Calculations on KAgScCl5 (space group No. 15) with r2SCAN+rVV10 yield an average partial charge on potassium by Bader partitioning of 0.88 e, an average partial charge on silver by Bader partitioning of 0.61 e, an average partial charge on scandium by Bader partitioning of 2.02 e and an average partial charge on chlorine by Bader partitioning of -0.70 e. With r²SCAN, we obtain for WFeB4 (space group P-6m2) an average partial charge on tungsten by Bader partitioning of 0.98 e, an average partial charge on iron by Bader partitioning of 0.50 e and an average partial charge on boron by Bader partitioning of -0.37 e. With r²SCAN, we obtain for ScZr5In3 (space group No. 193) an average partial charge on scandium by Bader partitioning of 1.18 e, an average partial charge on zirconium by Bader partitioning of 0.73 e and an average partial charge on indium by Bader partitioning of -1.61 e. With r²SCAN, we obtain for Zr5Sn (space group P-62m) an average partial charge on zirconium by Bader partitioning of 0.29 e and an average partial charge on tin by Bader partitioning of -1.47 e. Calculations on BaMoO4 (space group Pnma) with r²SCAN yield an average partial charge on barium by Bader partitioning of 1.70 e, an average partial charge on molybdenum by Bader partitioning of 2.66 e and an average partial charge on oxygen by Bader partitioning of -1.09 e. With r2SCAN+rVV10, we obtain for RbLiBr2 (space group No. 63) an average partial charge on rubidium by Bader partitioning of 0.85 e, an average partial charge on lithium by Bader partitioning of 0.90 e and an average partial charge on bromine by Bader partitioning of -0.87 e. Calculations on RbBaF6 (space group Pm-3) with r²SCAN yield an average partial charge on rubidium by Bader partitioning of 0.93 e, an average partial charge on barium by Bader partitioning of 1.75 e and an average partial charge on fluorine by Bader partitioning of -0.45 e. Calculations on MnAs2Te4 (space group No. 12) with r2SCAN+rVV10 yield an average partial charge on manganese by Bader partitioning of 0.97 e, an average partial charge on arsenic by Bader partitioning of 0.18 e and an average partial charge on tellurium by Bader partitioning of -0.33 e. With r²SCAN, we obtain for CuAuZn3 (space group No. 63) an average partial charge on copper by Bader partitioning of 0.09 e, an average partial charge on gold by Bader partitioning of -0.83 e and an average partial charge on zinc by Bader partitioning of 0.25 e. Calculations on La2Pd4Zn3Ge (space group No. 115) with r²SCAN yield an average partial charge on lanthanum by Bader partitioning of 1.62 e, an average partial charge on palladium by Bader partitioning of -0.87 e, an average partial charge on zinc by Bader partitioning of 0.14 e and an average partial charge on germanium by Bader partitioning of -0.17 e. Calculations on Ca2ZnAl (space group No. 225) with r²SCAN yield an average partial charge on calcium by Bader partitioning of 1.29 e, an average partial charge on zinc by Bader partitioning of -1.05 e and an average partial charge on aluminum by Bader partitioning of -1.52 e. With r2SCAN+rVV10, we obtain for C10H7Br5O (space group P-1) an average partial charge on carbon by Bader partitioning of 0.10 e, an average partial charge on hydrogen by Bader partitioning of 0.07 e, an average partial charge on oxygen by Bader partitioning of -1.16 e and an average partial charge on bromine by Bader partitioning of -0.07 e. With r2SCAN+U, we obtain for SrCoRhO6 (space group No. 1) an average partial charge on strontium by Bader partitioning of 1.71 e, an average partial charge on cobalt by Bader partitioning of 1.70 e, an average partial charge on rhodium by Bader partitioning of 1.95 e and an average partial charge on oxygen by Bader partitioning of -0.89 e. Calculations on C22H28I2N4O2PtS2 (space group P-1) with r2SCAN+rVV10 yield an average partial charge on nitrogen by Bader partitioning of -1.31 e, an average partial charge on hydrogen by Bader partitioning of 0.11 e, an average partial charge on platinum by Bader partitioning of 0.08 e, an average partial charge on carbon by Bader partitioning of 0.23 e, an average partial charge on oxygen by Bader partitioning of -1.21 e and an average partial charge on sulfur by Bader partitioning of 0.12 e. With r²SCAN, we obtain for Fe2Pd8Zn (space group No. 12) an average partial charge on iron by Bader partitioning of 0.81 e, an average partial charge on palladium by Bader partitioning of -0.27 e and an average partial charge on zinc by Bader partitioning of 0.54 e. With r²SCAN, we obtain for Na2PdNpO6 (space group No. 148) an average partial charge on sodium by Bader partitioning of 0.89 e, an average partial charge on palladium by Bader partitioning of 1.58 e, an average partial charge on neptunium by Bader partitioning of 2.78 e and an average partial charge on oxygen by Bader partitioning of -1.02 e.